Within r2SCAN+SOC, free carriers (electrons) in novgorodovaite (Ca$_{2}$(C$_{2}$O$_{4}$)Cl$_{2}$·2H$_{2}$O) is found to have a highest power factor over relaxation time (300 K) of 9.1 ×10¹⁰ W/(m K² s), a highest power factor over relaxation time (600 K) of 12 ×10¹⁰ W/(m K² s) and a highest power factor over relaxation time (900 K) of 12 ×10¹⁰ W/(m K² s). Holes in Ag2MgGaF7 (Imma) was studied in r2SCAN+SOC (remark: The holes are so heavy that they may hop rather than move in bands, which the calculation assumes), where its highest power factor over relaxation time (300 K) equals 3.0 ×10¹⁰ W/(m K² s), its highest power factor over relaxation time (600 K) equals 2.8 ×10¹⁰ W/(m K² s) and its highest power factor over relaxation time (900 K) equals 2.6 ×10¹⁰ W/(m K² s). Within r2SCAN+SOC, mobile holes (h⁺) in sodium trithiophosphate (Na$_{3}$POS$_{3}$) (Cmc2$_{1}$) (remark: The holes are so heavy that they may hop rather than move in bands, which the calculation assumes) is found to have a highest power factor over relaxation time (300 K) of 7.0 ×10¹⁰ W/(m K² s), a highest power factor over relaxation time (600 K) of 8.6 ×10¹⁰ W/(m K² s) and a highest power factor over relaxation time (900 K) of 9.0 ×10¹⁰ W/(m K² s). Within HSE06+SOC, electrons in Mg3BN3 (P63/mmc) is found to have a highest power factor over relaxation time (300 K) of 2.6 ×10¹⁰ W/(m K² s), a highest power factor over relaxation time (600 K) of 7.2 ×10¹⁰ W/(m K² s) and a highest power factor over relaxation time (900 K) of 12 ×10¹⁰ W/(m K² s). Within HSE06+SOC, holes in Bi4V2O11 (Cm) is found to have a highest power factor over relaxation time (300 K) of 8.8 ×10¹⁰ W/(m K² s), a highest power factor over relaxation time (600 K) of 14 ×10¹⁰ W/(m K² s) and a highest power factor over relaxation time (900 K) of 16 ×10¹⁰ W/(m K² s). Within HSE06+SOC, free carriers (electrons) in CdInSbSe (R3m) is found to have a highest power factor over relaxation time (with a coefficient of at least 100 microvolt per K, 600 K) of 2.6 ×10¹⁰ W/(m K² s) and a highest power factor over relaxation time (with a coefficient of at least 100 microvolt per K, 900 K) of 5.3 ×10¹⁰ W/(m K² s). Within HSE06+SOC, free carriers (electrons) in cesium hexafluoroaurate (CsAuF$_{6}$) (R$\bar{3}$) (remark: The electrons are so heavy that they may hop rather than move in bands, which the calculation assumes) is found to have a highest power factor over relaxation time (300 K) of 13 ×10¹⁰ W/(m K² s), a highest power factor over relaxation time (600 K) of 9.5 ×10¹⁰ W/(m K² s) and a highest power factor over relaxation time (900 K) of 6.8 ×10¹⁰ W/(m K² s). Within r2SCAN+SOC, mobile holes (h⁺) in BaRh$_{2}$Ge$_{2}$ (I4/mmm) (remark: The undoped crystal's own electrons and holes change the coefficient by 10 μV/K or more up to 10²¹ per cm³ at 300 K, up to 10²¹ at 600 K and up to 10²¹ at 900 K, and the second set's often at heavier doping and lower temperature too. Those values, of which some even have their sign reversed, hang on the overlap, and on giving electrons and holes the same relaxation time. HSE06 gives these bands no gap) is found to have a highest power factor over relaxation time (300 K) of 0.022 ×10¹⁰ W/(m K² s), a highest power factor over relaxation time (600 K) of 0.074 ×10¹⁰ W/(m K² s) and a highest power factor over relaxation time (900 K) of 0.064 ×10¹⁰ W/(m K² s). Mobile holes (h⁺) in Na$_{2}$Cu$_{4}$S$_{3}$ (C2/m) was studied in r2SCAN+SOC (remark: The undoped crystal's own electrons and holes change the coefficient by 10 μV/K or more up to 10¹⁹ per cm³ at 300 K, up to 10²⁰ at 600 K and up to 10²⁰ at 900 K, and the second set's often at heavier doping and lower temperature too. Those values hang on the gap, and on giving electrons and holes the same relaxation time. r2SCAN usually makes a gap too narrow. HSE06 gives these bands a gap of 0.78 eV), where its highest power factor over relaxation time (300 K) equals 8.9 ×10¹⁰ W/(m K² s), its highest power factor over relaxation time (600 K) equals 19 ×10¹⁰ W/(m K² s) and its highest power factor over relaxation time (900 K) equals 26 ×10¹⁰ W/(m K² s). Within r2SCAN+SOC, free carriers (electrons) in ZnBeSe$_{2}$ (P$\bar{4}$m2) is found to have a highest power factor over relaxation time (300 K) of 12 ×10¹⁰ W/(m K² s), a highest power factor over relaxation time (600 K) of 43 ×10¹⁰ W/(m K² s) and a highest power factor over relaxation time (900 K) of 86 ×10¹⁰ W/(m K² s). Within HSE06+SOC, free carriers (electrons) in SrZrSiO$_{5}$ (C2/c) is found to have a highest power factor over relaxation time (with a coefficient of at least 100 microvolt per K, 300 K) of 5.1 ×10¹⁰ W/(m K² s). Within HSE06+SOC, free carriers (electrons) in Mg$_{3}$Nb$_{2}$O$_{8}$ (Cmce) is found to have a highest power factor over relaxation time (300 K) of 8.3 ×10¹⁰ W/(m K² s), a highest power factor over relaxation time (600 K) of 12 ×10¹⁰ W/(m K² s) and a highest power factor over relaxation time (900 K) of 14 ×10¹⁰ W/(m K² s). Free carriers (electrons) in CaNbVO$_{6}$ (P$\bar{3}$1c) was studied in HSE06+SOC (remark: The electrons are so heavy that they may hop rather than move in bands, which the calculation assumes), where its highest power factor over relaxation time (300 K) equals 14 ×10¹⁰ W/(m K² s), its highest power factor over relaxation time (600 K) equals 14 ×10¹⁰ W/(m K² s) and its highest power factor over relaxation time (900 K) equals 12 ×10¹⁰ W/(m K² s). Mobile holes (h⁺) in yttrium(III) selenide (Y$_{2}$Se$_{3}$) (C2/m) was studied in HSE06+SOC, where its highest power factor over relaxation time (300 K) equals 5.3 ×10¹⁰ W/(m K² s), its highest power factor over relaxation time (600 K) equals 14 ×10¹⁰ W/(m K² s) and its highest power factor over relaxation time (900 K) equals 25 ×10¹⁰ W/(m K² s). Within r2SCAN+SOC, mobile holes (h⁺) in titanium trisulfide (TiS$_{3}$) (Cmcm) (remark: The undoped crystal's own electrons and holes change the coefficient by 10 μV/K or more up to 10¹⁹ per cm³ at 600 K and up to 10¹⁹ at 900 K, and the second set's often at heavier doping and lower temperature too. Those values hang on the gap, and on giving electrons and holes the same relaxation time. r2SCAN usually makes a gap too narrow. HSE06 gives these bands a gap of 1.00 eV) is found to have a highest power factor over relaxation time (300 K) of 6.9 ×10¹⁰ W/(m K² s), a highest power factor over relaxation time (600 K) of 19 ×10¹⁰ W/(m K² s) and a highest power factor over relaxation time (900 K) of 35 ×10¹⁰ W/(m K² s). Within HSE06+SOC, electrons in CuScAs2O7 (C2) is found to have a highest power factor over relaxation time (300 K) of 2.8 ×10¹⁰ W/(m K² s), a highest power factor over relaxation time (600 K) of 7.7 ×10¹⁰ W/(m K² s) and a highest power factor over relaxation time (900 K) of 14 ×10¹⁰ W/(m K² s). Mobile holes (h⁺) in SrBi$_{2}$O$_{4}$ (C2/m) was studied in HSE06+SOC, where its highest power factor over relaxation time (300 K) equals 18 ×10¹⁰ W/(m K² s), its highest power factor over relaxation time (600 K) equals 29 ×10¹⁰ W/(m K² s) and its highest power factor over relaxation time (900 K) equals 33 ×10¹⁰ W/(m K² s). Within HSE06+SOC, free carriers (electrons) in potassium magnesium chloride (KMgCl$_{3}$) (P4/mbm) is found to have a highest power factor over relaxation time (300 K) of 2.6 ×10¹⁰ W/(m K² s), a highest power factor over relaxation time (600 K) of 7.2 ×10¹⁰ W/(m K² s) and a highest power factor over relaxation time (900 K) of 13 ×10¹⁰ W/(m K² s). Within HSE06+SOC, mobile holes (h⁺) in SrHfSiO$_{5}$ (C2/c) is found to have a highest power factor over relaxation time (300 K) of 29 ×10¹⁰ W/(m K² s), a highest power factor over relaxation time (600 K) of 35 ×10¹⁰ W/(m K² s) and a highest power factor over relaxation time (900 K) of 37 ×10¹⁰ W/(m K² s). Within r2SCAN+SOC, electrons in Ba3Mg2Cu2P4 (P-3m1) (remark: The undoped crystal's own electrons and holes change the coefficient by 10 μV/K or more up to 10¹⁸ per cm³ at 300 K, up to 10¹⁹ at 600 K and up to 10²⁰ at 900 K, and the second set's often at heavier doping and lower temperature too. Those values, of which some even have their sign reversed, hang on the gap, and on giving electrons and holes the same relaxation time. r2SCAN usually makes a gap too narrow. HSE06 gives these bands a gap of 0.72 eV) is found to have a highest power factor over relaxation time (300 K) of 10 ×10¹⁰ W/(m K² s), a highest power factor over relaxation time (600 K) of 24 ×10¹⁰ W/(m K² s) and a highest power factor over relaxation time (900 K) of 49 ×10¹⁰ W/(m K² s). Within r2SCAN+SOC, free carriers (electrons) in orthorhombic perovskite strontium hafnate (Pnma) is found to have a highest power factor over relaxation time (with a coefficient of at least 100 microvolt per K, 300 K) of 7.8 ×10¹⁰ W/(m K² s) and a highest power factor over relaxation time (with a coefficient of at least 100 microvolt per K, 600 K) of 29 ×10¹⁰ W/(m K² s). Within r2SCAN+SOC, free carriers (electrons) in Ca$_{5}$Sb$_{3}$F (I4/mcm) (remark: The undoped crystal's own electrons and holes change the coefficient by 10 μV/K or more up to 10¹⁸ per cm³ at 600 K and up to 10¹⁹ at 900 K, and the second set's often at heavier doping and lower temperature too. Those values hang on the gap, and on giving electrons and holes the same relaxation time. r2SCAN usually makes a gap too narrow. HSE06 gives these bands a gap of 0.81 eV) is found to have a highest power factor over relaxation time (300 K) of 11 ×10¹⁰ W/(m K² s), a highest power factor over relaxation time (600 K) of 29 ×10¹⁰ W/(m K² s) and a highest power factor over relaxation time (900 K) of 43 ×10¹⁰ W/(m K² s). Within r2SCAN+SOC, mobile holes (h⁺) in beta-gallium(III) selenide is found to have a highest power factor over relaxation time (300 K) of 7.9 ×10¹⁰ W/(m K² s), a highest power factor over relaxation time (600 K) of 19 ×10¹⁰ W/(m K² s) and a highest power factor over relaxation time (900 K) of 26 ×10¹⁰ W/(m K² s). Within r2SCAN+SOC, mobile holes (h⁺) in ZnGaAlTeSe$_{3}$ (P1) is found to have a highest power factor over relaxation time (with a coefficient of at least 100 microvolt per K, 300 K) of 7.6 ×10¹⁰ W/(m K² s). Within HSE06+SOC, free carriers (electrons) in hexagonal zinc telluride (P6$_{3}$mc) is found to have a highest power factor over relaxation time (300 K) of 19 ×10¹⁰ W/(m K² s), a highest power factor over relaxation time (600 K) of 70 ×10¹⁰ W/(m K² s) and a highest power factor over relaxation time (900 K) of 130 ×10¹⁰ W/(m K² s). Within r2SCAN+SOC, free carriers (electrons) in alpha-quartz silica (P3$_{2}$21) is found to have a highest power factor over relaxation time (300 K) of 3.0 ×10¹⁰ W/(m K² s), a highest power factor over relaxation time (600 K) of 8.2 ×10¹⁰ W/(m K² s) and a highest power factor over relaxation time (900 K) of 15 ×10¹⁰ W/(m K² s). Within HSE06+SOC, mobile holes (h⁺) in aluminum vanadate (AlVO$_{4}$) (C222$_{1}$) is found to have a highest power factor over relaxation time (300 K) of 40 ×10¹⁰ W/(m K² s), a highest power factor over relaxation time (600 K) of 61 ×10¹⁰ W/(m K² s) and a highest power factor over relaxation time (900 K) of 68 ×10¹⁰ W/(m K² s). Within HSE06+SOC, free carriers (electrons) in enargite-type Cu$_{3}$SbS$_{4}$ is found to have a highest power factor over relaxation time (with a coefficient of at least 100 microvolt per K, 300 K) of 1.5 ×10¹⁰ W/(m K² s). Mobile holes (h⁺) in Ba(OH)$_{2}$·H$_{2}$O (Pmc2$_{1}$) was studied in r2SCAN+SOC, where its highest power factor over relaxation time (300 K) equals 25 ×10¹⁰ W/(m K² s), its highest power factor over relaxation time (600 K) equals 39 ×10¹⁰ W/(m K² s) and its highest power factor over relaxation time (900 K) equals 40 ×10¹⁰ W/(m K² s). Within HSE06+SOC, free carriers (electrons) in Zn$_{3}$Te$_{2}$Se (Cc) is found to have a highest power factor over relaxation time (300 K) of 1.4 ×10¹⁰ W/(m K² s), a highest power factor over relaxation time (600 K) of 4.9 ×10¹⁰ W/(m K² s) and a highest power factor over relaxation time (900 K) of 17 ×10¹⁰ W/(m K² s). Mobile holes (h⁺) in MgZnSe$_{2}$ (Pmn2$_{1}$) was studied in r2SCAN+SOC, where its highest power factor over relaxation time (300 K) equals 8.9 ×10¹⁰ W/(m K² s), its highest power factor over relaxation time (600 K) equals 23 ×10¹⁰ W/(m K² s) and its highest power factor over relaxation time (900 K) equals 43 ×10¹⁰ W/(m K² s). Mobile holes (h⁺) in CuMg$_{2}$AlSe$_{4}$ (I$\bar{4}$2m) was studied in r2SCAN+SOC, where its highest power factor over relaxation time (300 K) equals 15 ×10¹⁰ W/(m K² s), its highest power factor over relaxation time (600 K) equals 26 ×10¹⁰ W/(m K² s) and its highest power factor over relaxation time (900 K) equals 29 ×10¹⁰ W/(m K² s).